Computed values

## Cs3LaThSnS6(0001) slab [P6322, #182]
r²SCAN+rVV10 results
surface ionization energy: 1.67 eV

## BaAs3 [P21/c], (010) surface, 7.8 Å film
DFT-HSE06 results
surface ionization energy: 4.00 eV

## zinc metastannate(0 1 0) slab [Pnc2, #30], film thickness 11.7 Å
HISS results
surface ionization energy: 7.38 eV

## C13H14Cl2N2Zn(0 0 1) slab [P21/m, #11], 2 H termination above 2 H and H2Cl, from the bulk band edges
DFT-HSE06 results
surface ionization energy: 7.00 eV